KNa2NiO2 [I4/mmm]
functional: r2SCAN meta-GGA
cell volume V (12 atoms): 192.8 Å³

Ge2Si3C2 [R3m]
functional: DFT (PBEsol)
cell volume (hexagonal axes): 617.6 Å³
number of formula units Z: 6
volume per atom: 14.70 Å³

Nowotny–Juza LiMgAs
functional: r2SCAN meta-GGA
volume of the unit cell: 235.1 Å³
number of formula units Z: 4

In2AlP2As [I-4m2]
functional: PBE+D3
cell volume V: 299.8 Å³
number of formula units Z: 2

In6Ga2PNAs6 [P1]
functional: DFT (PBEsol)
unit cell volume: 393.4 Å³
number of formula units Z: 1

In8C [R-3m]
functional: r2SCAN meta-GGA
unit cell volume (hexagonal axes): 670.7 Å³
number of formula units Z: 3

YAlSe3 [R-3c]
functional: DFT (PBEsol)
volume of the unit cell (hexagonal axes): 668.4 Å³
number of formula units Z: 6

antifluorite Mg2Sn [Fm-3m]
functional: DFT-LDA
cell volume V (12 atoms): 294.4 Å³

La2Pd2SnAs [P-6m2]
functional: rev-vdW-DF2
conventional cell volume: 147.5 Å³
number of atoms in the cell: 6
volume per atom: 24.58 Å³

BiAs7Se12 [Pm]
functional: PET-OMat-S+D3(BJ) (machine-learned potential)
conventional cell volume: 485.2 Å³
number of formula units Z: 1

Ge3SSeTe [Cm]
functional: DFT (PBE)
unit cell volume: 299.5 Å³
number of formula units Z: 2

In4AlP4Sb [Imm2]
functional: GFN1-xTB (tight binding)
conventional cell volume (20 atoms): 528.8 Å³

RhCu2 [I4/mmm]
functional: PET-OMat-S (machine-learned potential)
cell volume V: 76.12 Å³
number of atoms in the cell: 6
volume per atom: 12.69 Å³

Ni3Sn [Fm-3m]
functional: DFT-LDA
unit cell volume (Z = 4): 193.0 Å³
volume per atom: 12.06 Å³

ZnPSeS2 [C2/m]
functional: r2SCAN+D3(BJ)
volume of the unit cell (Z = 4): 417.5 Å³

Hf4ZrN5 [I4/mmm]
functional: r2SCAN meta-GGA
unit cell volume: 232.0 Å³
number of formula units Z: 2
volume per atom: 11.60 Å³